Simulation summary

LiTaO2 (P63/mmc)
functional: DFT-r2SCAN
rms displacement along one axis at 298 K (Li): 0.112 Å
rms displacement along one axis at 298 K (Ta): 0.043 Å
rms displacement along one axis at 298 K (O): 0.062 Å

Y9In3N2 (P-3m1)
functional: DFT-r2SCAN
rms displacement along one axis at 298 K (Y): 0.090 Å
rms displacement along one axis at 298 K (In): 0.090 Å
rms displacement along one axis at 298 K (N): 0.083 Å

BiCoRuO6 (P312)
functional: r2SCAN+U
rms displacement along one axis at 298 K (Bi): 0.074 Å
rms displacement along one axis at 298 K (Co): 0.059 Å
rms displacement along one axis at 298 K (Ru): 0.058 Å
rms displacement along one axis at 298 K (O): 0.082 Å

CsAgF3 (I4/mcm)
functional: DFT-r2SCAN
rms displacement along one axis at 298 K (Cs): 0.126 Å
rms displacement along one axis at 298 K (Ag): 0.095 Å
rms displacement along one axis at 298 K (F): 0.137 Å

YRh2PtB (P4/mmm)
functional: DFT-r2SCAN
rms displacement along one axis at 298 K (Y): 0.073 Å
rms displacement along one axis at 298 K (Rh): 0.072 Å
rms displacement along one axis at 298 K (Pt): 0.076 Å
rms displacement along one axis at 298 K (B): 0.078 Å

MgGa2GeO6 (C2/c)
functional: DFT-r2SCAN
rms displacement along one axis at 298 K (Mg): 0.104 Å
rms displacement along one axis at 298 K (Ga): 0.074 Å
rms displacement along one axis at 298 K (Ge): 0.069 Å
rms displacement along one axis at 298 K (O): 0.086 Å

Sr3AlHO4 (I4/mcm)
functional: DFT-r2SCAN
rms displacement along one axis at 298 K (Sr): 0.084 Å
rms displacement along one axis at 298 K (Al): 0.067 Å
rms displacement along one axis at 298 K (O): 0.099 Å
rms displacement along one axis at 298 K (H): 0.158 Å

CoIrF6 (R-3)
functional: r2SCAN+U
rms displacement along one axis at 298 K (Co): 0.091 Å
rms displacement along one axis at 298 K (Ir): 0.081 Å
rms displacement along one axis at 298 K (F): 0.115 Å

In4GeSb2Te (I-42m)
functional: r2SCAN+rVV10
rms displacement along one axis at 298 K (In): 0.129 Å
rms displacement along one axis at 298 K (Ge): 0.121 Å
rms displacement along one axis at 298 K (Sb): 0.118 Å
rms displacement along one axis at 298 K (Te): 0.114 Å

TlHoS2 (R-3m)
functional: r2SCAN+rVV10
rms displacement along one axis at 298 K (Tl): 0.147 Å
rms displacement along one axis at 298 K (Ho): 0.087 Å
rms displacement along one axis at 298 K (S): 0.093 Å

lithium scandium diphosphate (LiScP2O7) (P21)
functional: DFT-r2SCAN
rms displacement along one axis at 298 K (Li): 0.126 Å
rms displacement along one axis at 298 K (Sc): 0.076 Å
rms displacement along one axis at 298 K (P): 0.075 Å
rms displacement along one axis at 298 K (O): 0.100 Å

Ba3CaPdO6 (R-3c)
functional: DFT-r2SCAN
rms displacement along one axis at 298 K (Ba): 0.080 Å
rms displacement along one axis at 298 K (Ca): 0.074 Å
rms displacement along one axis at 298 K (Pd): 0.059 Å
rms displacement along one axis at 298 K (O): 0.086 Å

B4TeO8 (C2/c)
functional: DFT-r2SCAN
rms displacement along one axis at 298 K (B): 0.061 Å
rms displacement along one axis at 298 K (Te): 0.069 Å
rms displacement along one axis at 298 K (O): 0.066 Å

Nb4SiSe8 (R3m)
functional: DFT-r2SCAN
rms displacement along one axis at 298 K (Nb): 0.076 Å
rms displacement along one axis at 298 K (Si): 0.079 Å
rms displacement along one axis at 298 K (Se): 0.084 Å

2H-MoS2 (P63/mmc)
functional: r2SCAN+rVV10
rms displacement along one axis at 298 K (Mo): 0.064 Å
rms displacement along one axis at 298 K (S): 0.075 Å